{"formula": "tetragonal NbW8", "sg": "No. 139", "xc": "MACE-MPA-0 (machine-learned potential)", "formation energy [eV atom⁻¹]": -0.04}
{"formula": "Rb4ScNp3Te8", "sg": "R-3m", "xc": "r²SCAN+rVV10", "formation energy [eV atom⁻¹]": -1.43}
{"formula": "monoclinic C2H4N5NaO6", "sg": "No. 15", "xc": "r²SCAN+rVV10", "formation energy [eV atom⁻¹]": -0.52}
{"formula": "tetragonal Hf2TaPd", "sg": "No. 123", "xc": "DFT (r2SCAN)", "formation energy [eV atom⁻¹]": -0.33}
{"formula": "YMgIn", "sg": "P63/mmc", "xc": "DFT (r2SCAN)", "formation energy [eV atom⁻¹]": -0.49}
{"formula": "α-BeH2", "sg": "Ibam", "xc": "revTPSS", "formation energy [eV atom⁻¹]": -0.12, "experiment": "BeH2 (phase not stated): formation enthalpy -19 kJ/mol, or -0.0656 eV/atom (298 K)"}
{"formula": "ZrAs2Se5", "sg": "C2/m", "xc": "r²SCAN+rVV10", "formation energy [eV atom⁻¹]": -0.65}
{"formula": "monoclinic Cs3Tl3CuBr8", "sg": "No. 12", "xc": "r²SCAN+rVV10", "formation energy [eV atom⁻¹]": -1.20}
{"formula": "Nb2Ru", "sg": "P-3m1", "xc": "DFT (r2SCAN)", "formation energy [eV atom⁻¹]": -0.28}
{"formula": "orthorhombic YNiCu2Ga", "sg": "No. 44", "xc": "DFT (r2SCAN)", "formation energy [eV atom⁻¹]": -0.32}
{"formula": "AgGaAl4S8", "sg": "P-42m", "xc": "DFT (r2SCAN)", "formation energy [eV atom⁻¹]": -1.06}
{"formula": "hexagonal Ag3Ni2O4", "sg": "No. 194", "xc": "DFT (r2SCAN)", "formation energy [eV atom⁻¹]": -0.69}